DFT results

According to r2SCAN meta-GGA, ScHf2VC4 (P2/m) (-4.5% biaxial strain in the (010) plane, other dimensions held) has a near-Fermi-level density of states (DOS, window half-width ≈ 0.2 eV) of 0.163 states/eV per atom and a mean in-plane stress σ_∥ (positive = tensile) of -33.23 GPa.

At the BEEF-vdW level, B20 chromium monogermanide shows a near-Fermi-level density of states (DOS, window half-width ≈ 0.2 eV) of 0.933 states/eV per atom, a spin polarization around the Fermi energy of 42.48 % and a maximum spin magnetic moment on a single atom of 1.026 μB.

At the SCAN level, Ga₃InN₃As (R3m, no. 160) (remark: doubtful) shows a near-Fermi-level density of states (DOS, window half-width ≈ 0.2 eV) of 0.149 states/eV per atom.

According to DFT (PBEsol), SnHf₃ (Pm3̄n, no. 223) has a near-Fermi-level density of states (DOS, window half-width ≈ 0.2 eV) of 1.186 states/eV per atom, a Hill shear modulus of 43.54 GPa, an E_VRH of 116.3 GPa, a c11 of 230.9 GPa, a c12 of 61.83 GPa and a c44 of 26.97 GPa.

At the vdW-DF3-opt2 level, rock-salt InAs (Fm-3m) (-2% biaxial strain in the (001) plane) shows a near-Fermi-level density of states (DOS, window half-width ≈ 0.2 eV) of 0.565 states/eV per atom, an average band velocity magnitude at E_F of 8.406 10⁵ m/s, a strain-induced change in total energy of 10.92 meV/atom and a mean in-plane stress σ_∥ (positive = tensile) of -3.739 GPa.

At the MS2 level, AlW₂V₃ (P4/mmm, no. 123) shows a near-Fermi-level density of states (DOS, window half-width ≈ 0.2 eV) of 0.742 states/eV per atom.

According to HSE06 hybrid DFT, La₂AsTe (R3̄m, no. 166) ((112̄0) biaxial strain, ε = -0.5%) has a near-Fermi-level density of states (DOS, window half-width ≈ 0.2 eV) of 0.363 states/eV per atom, an average band velocity magnitude at E_F of 6.480 10⁵ m/s, a strain-induced change in total energy of 0.593 meV/atom and a mean in-plane stress σ_∥ (positive = tensile) of -0.616 GPa.

At the HSE06 hybrid DFT level, the (112̄0) surface plane of AlPtSr₂ (R3m, no. 160) (thickness t = 8.7 Å) (remark: doubtful) shows a near-Fermi-level density of states (DOS, window half-width ≈ 0.2 eV) of 0.647 states/eV per atom.

According to DFT-LDA, CuIrMg₂O₆ (R3, no. 146) has a near-Fermi-level density of states (DOS, window half-width ≈ 0.2 eV) of 0.678 states/eV per atom.

According to MS0, Mo₇Nb (P4/mmm, no. 123) (pressure: 10 GPa) has a near-Fermi-level density of states (DOS, window half-width ≈ 0.2 eV) of 0.497 states/eV per atom.

According to r2SCAN meta-GGA, MoO₃ (molybdic anhydride) (P6/mmm, no. 191) has a near-Fermi-level density of states (DOS, window half-width ≈ 0.2 eV) of 0.152 states/eV per atom and an average band velocity magnitude at E_F of 5.912 10⁵ m/s.

At the DFT-LDA level, HfCo3B2 (P6/mmm) (on the lattice of VCo3B2) shows a near-Fermi-level density of states (DOS, window half-width ≈ 0.2 eV) of 0.473 states/eV per atom and a maximum spin magnetic moment on a single atom of 0.000 μB.

At the rSCAN level, VTi₂ZrGe₂ (P4mm, no. 99) shows a near-Fermi-level density of states (DOS, window half-width ≈ 0.2 eV) of 0.878 states/eV per atom.

According to r2SCAN meta-GGA, CoNiCuAl3 (P3m1) has a near-Fermi-level density of states (DOS, window half-width ≈ 0.2 eV) of 0.394 states/eV per atom, an unscreened plasma energy averaged over polarisation directions of 4.898 eV, a free-carrier plasma energy in the ab plane of 5.064 eV, an unscreened plasma frequency along c of 4.549 eV, an orientationally averaged ρλ figure of merit of 12.57 10⁻¹⁶ Ω m² and a resistivity–mean free path product in the basal plane of 11.68 10⁻¹⁶ Ω m².

At the MGGAC level, HfTaS₃Se (P3m1, no. 156) (constrained to the VHfS₃Se lattice) shows a near-Fermi-level density of states (DOS, window half-width ≈ 0.2 eV) of 0.387 states/eV per atom.

At the BEEF-vdW level, Ni3C (R-3c) (+2% uniaxial strain along [11-20], other dimensions held) shows a near-Fermi-level density of states (DOS, window half-width ≈ 0.2 eV) of 0.662 states/eV per atom, a strain-induced change in total energy of 3.037 meV/atom and a uniaxial stress (tension positive) of 4.755 GPa.

At the BEEF-vdW level, a (101̄0) surface slab of Ga₃CoZr₂ (roughly 9 angstroms thick, using the ordered phase's crystallographic axes, outermost gallium atoms replaced by tin) shows a near-Fermi-level density of states (DOS, window half-width ≈ 0.2 eV) of 0.953 states/eV per atom.

At the DFT (PBEsol) level, Rh₃W (P6₃/mmc, no. 194) shows a near-Fermi-level density of states (DOS, window half-width ≈ 0.2 eV) of 0.724 states/eV per atom.

At the r2SCAN+SOC level, the (101̄0) surface plane of Al₆RuSi₂ (P6̄2m, no. 189) (thickness t = 17.5 Å) shows a near-Fermi-level density of states (DOS, window half-width ≈ 0.2 eV) of 0.216 states/eV per atom.

According to BEEF-vdW, PtY₂P (Amm2, no. 38) has a near-Fermi-level density of states (DOS, window half-width ≈ 0.2 eV) of 0.495 states/eV per atom and an average band velocity magnitude at E_F of 3.959 10⁵ m/s.

At the MS1 level, Zr6MoSn (Pm-3) shows a near-Fermi-level density of states (DOS, window half-width ≈ 0.2 eV) of 1.627 states/eV per atom.

At the vdW-DF3-opt2 level, the (101̄0) surface plane of CoW (P6₃/mmc, no. 194) (thickness t = 12.4 Å) shows a near-Fermi-level density of states (DOS, window half-width ≈ 0.2 eV) of 0.987 states/eV per atom.

According to r2SCAN-L, Ni2CuAl (P4/mmm) has a near-Fermi-level density of states (DOS, window half-width ≈ 0.2 eV) of 0.273 states/eV per atom.

At the HSE12s level, Rh₅Mg (R32, no. 155) (+2.4% biaxial strain parallel to (0001), zero out-of-plane strain) shows a near-Fermi-level density of states (DOS, window half-width ≈ 0.2 eV) of 0.934 states/eV per atom, a strain-induced change in total energy of 22.54 meV/atom and a mean in-plane stress σ_∥ (positive = tensile) of 10.46 GPa.

According to DFT (PBEsol), ZrS (zirconium monosulfide) (P4/nmm, no. 129) ((110) biaxial strain, ε = +1.5%) has a near-Fermi-level density of states (DOS, window half-width ≈ 0.2 eV) of 0.687 states/eV per atom, an average band velocity magnitude at E_F of 4.810 10⁵ m/s, a strain-induced change in total energy of 7.736 meV/atom and a mean in-plane stress σ_∥ (positive = tensile) of 4.557 GPa.

According to DFT (PBEsol), the (1 1 0) surface plane of AuNb₃ (P4/mmm, no. 123) (thickness t = 4.8 Å) (remark: doubtful) has a near-Fermi-level density of states (DOS, window half-width ≈ 0.2 eV) of 1.149 states/eV per atom.

According to r2SCAN meta-GGA, AgPt₂PdO₆ (Cmmm, no. 65) (+2.4% biaxial strain parallel to (001), zero out-of-plane strain) has a near-Fermi-level density of states (DOS, window half-width ≈ 0.2 eV) of 0.402 states/eV per atom, a strain-induced change in total energy of 18.73 meV/atom and a mean in-plane stress σ_∥ (positive = tensile) of 10.41 GPa.

At the vdW-DF-C09 level, InHf₅ (Cmmm, no. 65) shows a near-Fermi-level density of states (DOS, window half-width ≈ 0.2 eV) of 1.075 states/eV per atom.

At the HSE06 hybrid DFT level, SnFeLa₂ (R3m, no. 160) (remark: not the ground state; doubtful: it relaxed to a cell whose proportions differ from the given one's by over 8%) shows a near-Fermi-level density of states (DOS, window half-width ≈ 0.2 eV) of 0.430 states/eV per atom, a spin polarization around the Fermi energy of 30.78 % and a maximum spin magnetic moment on a single atom of 3.057 μB.

According to HISS+SOC, Ru2NiAl3 (Cmmm) (on the lattice of Ru2PtAl3) has a near-Fermi-level density of states (DOS, window half-width ≈ 0.2 eV) of 0.171 states/eV per atom.

At the optB88-vdW level, Nb3W2Mo (P2/m) shows a near-Fermi-level density of states (DOS, window half-width ≈ 0.2 eV) of 0.610 states/eV per atom.

At the revTPSS level, Sc₃C₂ (R3̄m, no. 166) (pressure: 10 GPa) shows a near-Fermi-level density of states (DOS, window half-width ≈ 0.2 eV) of 0.479 states/eV per atom.